DFT results

Calculations on tetragonal strontium nickel molybdenum oxide (Sr2NiMoO6) (space group I4/m) with Boltzmann equation in the hybrid HSE06 (remark: without scattering by spins) yield a highest-to-lowest directional ratio of lattice thermal conductivity κl at 300 K obtained by solving the BTE with HSE06 of 1.12, a HSE06 Boltzmann-transport lattice thermal conductivity κl along the poorest-conducting direction at 300 K of 2.27 W/(m·K) and an orientationally averaged κph at T = 300 K from the BTE with HSE06 force constants of 2.36 W/(m·K).
With HSE06, we obtain for half-Heusler TiRhSb (100) (space group F-43m) (terminated by half a layer of Rh, with TiSb beneath, from the bulk band edges) a VBM depth below vacuum of 4.53 eV.
With r2SCAN, we obtain for triclinic Au3Ge2Sb2 (space group P-1) an ε2^inter(0.5 eV) of 146, an ε2^inter(0.75 eV) of 113, an ε2^inter(1 eV) of 78, an ε2^inter(1.25 eV) of 57, an ε2^inter(1.5 eV) of 37 and an ε2^inter(2 eV) of 20.
Calculations on hexagonal manganese tin germanide (Mn3Sn2Ge) (space group P6/mmm) with r2SCAN yield a hyperbolic window width of 0.00 eV and an average interband ε₂ between 800 and 2500 nm of 24.
With r²SCAN+rVV10 and r²SCAN, we obtain for orthorhombic BaAg2GeSe4 (space group I222) (remark: signs depend on the cell's orientation) a piezoelectric modulus d14 of -0.6 pC/N, a piezoelectric modulus d25 of 8.1 pC/N and a piezoelectric modulus d36 of 2.1 pC/N.
Calculations on hexagonal magnesium iridium germanide (Mg2IrGe) (space group P63/mmc) with r2SCAN yield a real relative permittivity (n² − k²) at 633 nm of 1.5 and an imaginary part of the relative permittivity at 633 nm of 14.
Calculations on Ta6BiSb (space group Pm-3) with r2SCAN yield a density of 15.74 g/cm³, an energy above the convex hull of competing phases of 134 meV atom⁻¹, a cohesive energy (E_coh) of 6.55 eV per atom and a DOS(EF) of 0.30 per eV per atom.
With r2SCAN, we obtain for tetragonal ordered AlAs0.5P0.5 (space group I-42d) (T/K = 600) a 50% thermal conductivity accumulation frequency of 64 1/cm and a 90% thermal conductivity accumulation frequency of 151 1/cm.
Calculations on neutral antisite Ga on the Bi sublattice in orthorhombic bismuth gallium oxide (BiGaO3) (space group Pnma) (supercell of 40 atoms) with r2SCAN yield an average displacement of first-nearest-neighbor atoms away from the defect site of -0.102 Å and a largest displacement magnitude among host-lattice atoms of 0.593 Å.
With r2SCAN, we obtain for the a-ZrO2/BeMg interface (remark: a learned potential made the glass; this method failed a lab check: effective work function on HfO₂) a metal gate effective work function of 3.51 eV.
With PBEsol, we obtain for cubic NaSrHgBi intermetallic (space group F-43m) ((001)-plane biaxial strain: -3%) (remark: doubtful: the gap is so narrow that the bands may be inverted) a conduction-band effective mass of 0.22 m_0.
With r2SCAN, we obtain for orthorhombic ordered CaGa0.25Al0.75 (space group Pmm2) a (ρλ)_max (worst transport axis) of 46.1 ×10⁻¹⁶ Ω m².
Calculations on trigonal hafnium ruthenium iodide (HfRuI6) (space group P-31m) with r²SCAN+rVV10 shifted to the HSE06 gap yield a computed absorption edge offset above Eg of 0.43 eV, an optical absorption edge at 10 μm⁻¹ (direct transitions only) of 2.89 eV, an α at 589 nm (direct transitions only) of 0.00 per μm and an ideal PCE at 0.5 μm absorber thickness (direct transitions only) of 7.0 %.
With r2SCAN, we obtain for half-Heusler HfRuSb a λep of 0.71, a relative contribution of the three lowest phonon branches to λ of 45 %, a superconducting transition temperature of 4.0 K, an anisotropic Tc of 4.0 K, a Tc^McMillan of 4.3 K and a critical temperature Tc estimated with the Allen–Dynes equation of 4.5 K.
Calculations on rhombohedral Sr6P3N (space group R-3) (T/K = 300) with r²SCAN+rVV10 yield a 50% thermal conductivity accumulation frequency of 34 1/cm and a 90% thermal conductivity accumulation frequency of 83 1/cm.
Calculations on trigonal chromium nickel antimonide (Cr3NiSb4) (space group P-3m1) with r2SCAN yield a principal component of the electric field gradient at the nickel site of -2.02 ×10²¹ V/m², a Ni-site field-gradient asymmetry parameter of 0.00, a magnitude of the Ni quadrupole coupling constant of 7.90 MHz and a max. NQR freq. (Ni) of 3.95 MHz.